DFT results

According to r2SCAN, orthorhombic Cu4Zn2Ge (space group Cmmm) has a quadrupole coupling size (Ge) of 42.3 MHz and a highest NQR line (Ge) of 6.60 MHz.

At the r2SCAN+rVV10 level, tetragonal Zr2InBi2 (space group P4/mbm) shows a quadrupole coupling size (In) of 650 MHz, a highest NQR line (In) of 108 MHz, a field gradient Vzz (Bi) of 27.3 ×10²¹ V/m², a field gradient's asymmetry (Bi) of 0.13, a quadrupole coupling size (Bi) of 279 MHz and a highest NQR line (Bi) of 46.4 MHz.

According to r2SCAN, tetragonal Pd2ZnAl2 (space group P4/mbm) has a quadrupole coupling size (Zn) of 25.2 MHz, a highest NQR line (Zn) of 7.56 MHz, a field gradient Vzz (Al) of 1.98 ×10²¹ V/m², a field gradient's asymmetry (Al) of 0.85, a quadrupole coupling size (Al) of 7.01 MHz and a highest NQR line (Al) of 1.90 MHz.